Simulation summary

- Zr3Te2 (I4/mmm, #139): r²SCAN+D3(BJ) theoretical band gap 0.00 eV
- Ag2HgGeTeS3 (Cm, #8): r²SCAN+rVV10 vibrational free energy (50 K) 27 meV/atom, vibrational free energy (100 K) 19 meV/atom, vibrational free energy (200 K) -8 meV/atom, vibrational free energy (298 K) -46 meV/atom, vibrational free energy (600 K) -205 meV/atom, vibrational free energy (1000 K) -476 meV/atom